Calculated properties

1. BiSbTe3 [P2/m], electrons as charge carriers: r2SCAN + spin-orbit coupling (remark: The undoped crystal's own electrons and holes change the coefficient by 10 μV/K or more up to 10¹⁹ per cm³ at 300 K, up to 10¹⁹ at 600 K and up to 10²⁰ at 900 K, and the second set's often at heavier doping and lower temperature too. Those values, of which some even have their sign reversed, hang on the gap, and on giving electrons and holes the same relaxation time. r2SCAN usually makes a gap too narrow. HSE06 gives these bands a gap of 0.12 eV) Seebeck coefficient S at T = 300 K and doping concentration 1e+19 cm⁻³ -190 μV K⁻¹, Seebeck coefficient S at T = 300 K and doping concentration 1e+20 cm⁻³ -56 μV K⁻¹
2. Zr3Al [P63/mmc]: DFT-r2SCAN bulk modulus 102 GPa
3. MgZn2Te3 [Cc], magnesium vacancy (V_Mg): DFT-HSE06 double acceptor level (-/2-) above Ev 0.78 eV, double acceptor level (-/2-) below Ec 1.81 eV
4. ScCoPdSn [P4/nmm], double counting: fixed, bands: pbesol, kelvin: 600: PBEsol+DMFT at 600 K with a fixed double counting, paramagnetic band gap of the paramagnetic state from DMFT 0.0 eV, DMFT mass renormalization 2.19, Sommerfeld coefficient γ per formula unit from DMFT 20.2 mJ/(mol K²), largest long-lived local moment along one axis in paramagnetic DMFT 0.73 μB, largest DMFT instantaneous on-site magnetic moment (z component) 1.50 μB